compound & symmetry & system & functional & result & measured \\
\hline
RuPtP & F-43m & - & PET-OMAD-S (machine-learned potential) & lowest ω_opt(Γ) (< 0 if imaginary) 214.1 1/cm; direction-averaged CLTE at 300 K 7.947 10⁻⁶/K; overall Grueneisen parameter (T = 300 K) 2.216; constant-pressure heat capacity at 300 K 68.76 J/(mol K); S(298.15 K) 88.05 J/(mol K) & - \\
molybdenum diboride (MoB2) & P6_3/mmc & - & r²SCAN & ΔE_hull 0.0 meV per atom; cohesive energy 6.45 eV/atom; density of states at the Fermi level 0.24 per eV per atom; γ_band 1.68 mJ/(mol K²); volumetric mass density 7.13 g/cm^3 & MoB2 (C32, P6/mmm): density = 7.9 g/cm³; MoB2 (phase not stated): cohesive energy = 446.1 kcal/mol (derived from the formation enthalpy), Sommerfeld coefficient = 3.39 mJ/(mol K²) \\
gallium aluminum antimonide (GaAl2Sb3) & C222_1 & - & PET-OMAD-S (machine-learned potential) & lowest ω_opt(Γ) (< 0 if imaginary) 55.97 1/cm; direction-averaged CLTE at 300 K 4.432 10⁻⁶/K; overall Grueneisen parameter (T = 300 K) 0.494; constant-pressure heat capacity at 300 K 138.90 J/(mol K); S(298.15 K) 208.32 J/(mol K) & - \\
titanium tin vanadium sulfide (TiSn2V2S6) & C2/m & - & r²SCAN & ΔE_hull 82 meV per atom; cohesive energy 4.49 eV/atom; density of states at the Fermi level 0.26 per eV per atom; γ_band 6.6 mJ/(mol K²); volumetric mass density 4.15 g/cm^3; heat of formation with spin-orbit effects included -1.007 eV/atom & - \\
calcium iron nitride (Ca11Fe2N10) & Cm & - & r²SCAN & S_vib at 50 K 28 J/(mol K); S_vib at 100 K 122 J/(mol K); S_vib at 200 K 334 J/(mol K); S_vib at 298 K 506 J/(mol K); S_vib at 600 K 862 J/(mol K); S_vib at 1000 K 1145 J/(mol K) & - \\
Ta3V2Ga3 & P63/mcm & - & r²SCAN & ΔE_hull 2 meV per atom; cohesive energy 5.55 eV/atom; density of states at the Fermi level 0.45 per eV per atom; γ_band 8.56 mJ/(mol K²); volumetric mass density 11.41 g/cm^3; heat of formation with spin-orbit effects included -0.339 eV/atom & - \\
manganese cobalt zinc nitride (Mn4CoZnN2) & P-6m2 & - & r²SCAN & ΔE_hull 115 meV per atom; cohesive energy 3.89 eV/atom; density of states at the Fermi level 0.31 per eV per atom; γ_band 5.92 mJ/(mol K²); volumetric mass density 6.84 g/cm^3 & - \\
lead tin sulfide (Pb2SnS3) & P-3m1 & - & PET-OMAD-S (machine-learned potential) & S(298.15 K) 272.82 J/(mol K) & - \\
Ta3W intermetallic & Immm & - & r²SCAN & ΔE_hull 0.0 meV per atom; cohesive energy 8.02 eV/atom; density of states at the Fermi level 0.86 per eV per atom; γ_band 8.08 mJ/(mol K²); volumetric mass density 17.3 g/cm^3; heat of formation with spin-orbit effects included -0.062 eV/atom & - \\
TiAlC2 & P4/mmm & on the lattice of HfAlC2 & PBEsol+DMFT & linear specific heat coefficient γ 5.720 mJ/(mol K²) & - \\
Sc3TiCo4 intermetallic & Im-3m & - & r²SCAN, harmonic, at constant volume & r2SCAN harmonic phonon heat capacity at 298 K 184.0 J/(mol K) & - \\
Sr2La4Mg2RuO12 & I4/mmm & - & r²SCAN & ΔE_hull 51 meV per atom; cohesive energy 6.06 eV/atom; density of states at the Fermi level 0.06 per eV per atom; γ_band 3.1 mJ/(mol K²); volumetric mass density 6.25 g/cm^3 & - \\
Ni5SiAs & P4/mmm & +0.5% uniaxial strain along [001] & PBEsol+DMFT & linear specific heat coefficient γ 11.683 mJ/(mol K²) & - \\
Ba4AlP4 & P42/nmc & - & r²SCAN+rVV10 & ΔE_hull 94 meV per atom; cohesive energy 4.14 eV/atom; density of states at the Fermi level 0.78 per eV per atom; γ_band 16.65 mJ/(mol K²); volumetric mass density 4.12 g/cm^3 & - \\
zinc gallium tantalum nitride (Zn2GaTaN4) & Pmn2_1 & - & r²SCAN & S_vib at 50 K 10.4 J/(mol K); S_vib at 100 K 41.6 J/(mol K); S_vib at 200 K 104.0 J/(mol K); S_vib at 298 K 156.8 J/(mol K); S_vib at 600 K 274.4 J/(mol K); S_vib at 1000 K 371.2 J/(mol K) & - \\
Pd5Pb3 intermetallic & C2/c & - & r²SCAN & ΔE_hull 10 meV per atom; cohesive energy 3.91 eV/atom; density of states at the Fermi level 0.54 per eV per atom; γ_band 10.16 mJ/(mol K²); volumetric mass density 12.63 g/cm^3; heat of formation with spin-orbit effects included -0.264 eV/atom & - \\
Nb2WO7F & Cmmm & - & r²SCAN+U & ΔE_hull 30 meV per atom; density of states at the Fermi level 0.16 per eV per atom; γ_band 4.3 mJ/(mol K²); volumetric mass density 6.34 g/cm^3; DOS(EF) (with SOC) 0.18 per eV per atom & - \\
niobium disulfide (NbS2) & Cmcm & - & PBEsol+DMFT & linear specific heat coefficient γ 7.719 mJ/(mol K²) & NbS2 (phase not stated): Sommerfeld coefficient = 10.71 mJ/(mol K²) \\
Y2InPb3 intermetallic & Cmmm & - & r²SCAN & ΔE_hull 10 meV per atom; cohesive energy 3.71 eV/atom; density of states at the Fermi level 0.45 per eV per atom; γ_band 6.30 mJ/(mol K²); volumetric mass density 9.19 g/cm^3; heat of formation with spin-orbit effects included -0.542 eV/atom & - \\
HfV2Ga4 intermetallic & I4/mmm & - & r²SCAN & ΔE_hull 0.0 meV per atom; cohesive energy 4.31 eV/atom; density of states at the Fermi level 0.17 per eV per atom; γ_band 2.80 mJ/(mol K²); volumetric mass density 8.65 g/cm^3; heat of formation with spin-orbit effects included -0.441 eV/atom & - \\
Nb2Se3Te & P-6m2 & - & PBEsol+DMFT & linear specific heat coefficient γ 22.224 mJ/(mol K²) & - \\
scandium bismuth oxide (ScBiO4) & Cmmm & - & r²SCAN & lowest ω_opt(Γ) (< 0 if imaginary) 104.5 1/cm; direction-averaged CLTE at 300 K 3.965 10⁻⁶/K; overall Grueneisen parameter (T = 300 K) 0.771; constant-pressure heat capacity at 300 K 116.94 J/(mol K); S(298.15 K) 117.78 J/(mol K) & - \\
CaZn2Al2 & P4/nmm & - & r²SCAN & ΔE_hull 42 meV per atom; cohesive energy 2.74 eV/atom; density of states at the Fermi level 0.35 per eV per atom; γ_band 4.10 mJ/(mol K²); volumetric mass density 3.89 g/cm^3 & - \\
Zr4ZnIn intermetallic & C2/m & - & r²SCAN & ΔE_hull 86 meV per atom; cohesive energy 4.66 eV/atom; density of states at the Fermi level 0.73 per eV per atom; γ_band 10.38 mJ/(mol K²); volumetric mass density 7.05 g/cm^3 & - \\
CoCuBi intermetallic & F-43m & - & PBEsol+DMFT & linear specific heat coefficient γ 35.55 mJ/(mol K²) & - \\
TiFe7 intermetallic & Im-3m & - & r²SCAN & ΔE_hull 25 meV per atom; cohesive energy 4.72 eV/atom; density of states at the Fermi level 0.75 per eV per atom; γ_band 14.08 mJ/(mol K²); volumetric mass density 7.58 g/cm^3 & - \\
Ti2FeCoAl8 intermetallic & I4/mmm & - & PBEsol+DMFT & linear specific heat coefficient γ 36.30 mJ/(mol K²) & - \\
cobalt germanide (Co3Ge) & Pm-3m & - & r²SCAN & ΔE_hull 111 meV per atom; density of states at the Fermi level 0.69 per eV per atom; γ_band 6.48 mJ/(mol K²); volumetric mass density 8.92 g/cm^3 & - \\
TiAgZn intermetallic & P-6m2 & using the HfAgZn cell parameters & PBEsol+DMFT & linear specific heat coefficient γ 8.865 mJ/(mol K²) & - \\
tungsten oxide (W3O8) & Pbam & - & r²SCAN+U & molar heat capacity at constant volume at 50 K 26 J/(mol K); molar heat capacity at constant volume at 100 K 77 J/(mol K); molar heat capacity at constant volume at 200 K 158 J/(mol K); molar heat capacity at constant volume at 298 K 202 J/(mol K); molar heat capacity at constant volume at 600 K 251 J/(mol K); molar heat capacity at constant volume at 1000 K 265 J/(mol K) & - \\
Ga3P2As & Pmn2_1 & - & GGA-PBEsol & lowest ω_opt(Γ) (< 0 if imaginary) 64.40 1/cm; direction-averaged CLTE at 300 K 5.069 10⁻⁶/K; overall Grueneisen parameter (T = 300 K) 0.681; constant-pressure heat capacity at 300 K 134.28 J/(mol K); S(298.15 K) 172.98 J/(mol K) & - \\
molybdenum oxytrichloride (MoOCl3) & P2_1/c & - & r²SCAN+U+rVV10 & molar heat capacity at constant volume at 50 K 35.0 J/(mol K); molar heat capacity at constant volume at 100 K 68.0 J/(mol K); molar heat capacity at constant volume at 200 K 98.0 J/(mol K); molar heat capacity at constant volume at 298 K 108.5 J/(mol K); molar heat capacity at constant volume at 600 K 119.0 J/(mol K); molar heat capacity at constant volume at 1000 K 122.5 J/(mol K) & - \\